First-principles data

## I8 Na2 Tc1 [C2/m, no. 12]
r²SCAN+rVV10 results
magnetic moment: 0.00 μB/formula unit